DFT results

We ran r²SCAN on wurtzite-stannite Cu2CdSnS4 and found that its √⟨u²⟩ per Cartesian component for Cu at 298 K is 0.133 angstrom, its √⟨u²⟩ per Cartesian component for Cd at 298 K is 0.123 angstrom, its √⟨u²⟩ per Cartesian component for Sn at 298 K is 0.097 angstrom and its √⟨u²⟩ per Cartesian component for S at 298 K is 0.104 angstrom.